DFT results

Crystal  Symmetry  Functional  Result
MgHgSe2  I-42d  HSEsol  volume of the conventional unit cell 432.6 Å³; number of formula units Z 4; volume per atom 27.04 Å³
MgZnSe2  Aem2  PET-MAD-S 1.6 (machine-learned potential)  volume of the conventional unit cell 783.4 Å³; number of formula units Z 8
Cu2GeTe2S  Imm2  r2SCAN+rVV10  volume of the conventional unit cell 280.8 Å³; number of formula units Z 2
MnNi3Te2Se2  Cmm2  HSE06  volume of the conventional unit cell 327.7 Å³; number of formula units Z 2
ScZrS2  R-3m  r²SCAN  volume of the conventional unit cell (hexagonal axes) 212.9 Å³; number of atoms in the cell 12; volume per atom 17.74 Å³
LaPO4  P21/c  r²SCAN  volume of the conventional unit cell 310.1 Å³; number of atoms in the cell 24; volume per atom 12.92 Å³
MgLi2SiSe4  Pmn21  PET-MAD-S 1.6 (machine-learned potential)  volume of the conventional unit cell (16 atoms) 377.9 Å³
SrLa7Cr4Ru4O24  Pm  r²SCAN  volume of the conventional unit cell (40 atoms) 483.6 Å³